formula  space group  experimental value  method  energy of formation [eV/atom]
Al4NiTi2Si2  I4/mmm, #139  -  DFT (r2SCAN)  -0.41
plutonium monoboride  I4/mmm, #139  -  DFT (PBE)  0.46
Fe2CuNaS4  I-42m, #121  -  DFT (r2SCAN)  -0.67
YTiGe  P4/nmm  -  DFT (r2SCAN)  -0.81
La3CuO5  R3m  -  DFT (r2SCAN)  -3.12
CuLa2I2  R-3m, #166  -  r2SCAN+D3  -0.95
Ca2GaGeN  P21/m  -  DFT (r2SCAN)  -0.85
MgLi2O2  P-3m1  -  MACE-MPA-0+D3(BJ) (machine-learned potential)  -2.39
LaTcN3  Pm-3m  -  r2SCAN+rVV10  -0.83
ScUO3  Pnma  -  r2SCAN+U  -3.58
ordered Hf0.5Ti0.5NCl  P2/c, #13  -  r2SCAN+rVV10  -2.01
potassium nitrate  R3m, #160  KNO3 (orthorhombic, Pnma): formation enthalpy = -492.8 kJ/mol (298 K)  DFT (r2SCAN)  -1.06
BPSe4  I-4, #82  -  BLYP  -0.09
TlCsSe  Pnma, #62  -  DFT (PBE)  -0.78
ThPbI6  P-31c, #163  -  r2SCAN+rVV10  -1.11
MoVFeO7  P-1, #2  -  r2SCAN+U  -1.97